Calculated properties

Within r²SCAN+rVV10, C17H13BrClNO [P-1] is found to have an energy above the ground-state hull of 227 meV atom⁻¹, an atomization energy per atom of 5.13 eV/atom and a density of 1.76 g/cm^3. Within r2SCAN meta-GGA, Tl4Pa3NbO12 [Im-3m] is found to have an energy above the ground-state hull of 32 meV atom⁻¹, an atomization energy per atom of 6.16 eV/atom, a density of 9.40 g/cm^3 and a formation energy per atom including spin-orbit coupling of -2.741 eV/atom.